DFT results

Within r2SCAN, BaRhSiN (P4/nmm) is found to have a 2p orbital population per N atom (occupied states) of 4.5 and a barycentre of the filled part of the N 2p band referenced to the Fermi energy of -2.64 eV. Within r2SCAN, YSc3S6 (P21/m) is found to have a me* along b of 0.49 mₑ, an effective mass of electrons at an angle of 13° to the normal of the ab plane of 1.3 mₑ and a conduction-band effective mass at 13° from the a axis of 1.9 mₑ. Within r2SCAN, Ca2Pt2In (C2/c) is found to have a mass density of 8.59 g/cm³, a formation energy ΔEcp relative to the most competing phases of -33 meV/atom, a cohesive energy of 4.57 eV/atom and a DOS at the Fermi level of 0.32 per eV per atom. RhSi (P21/c) was studied in r2SCAN-L, where its theoretical electronic band gap equals 0.00 eV.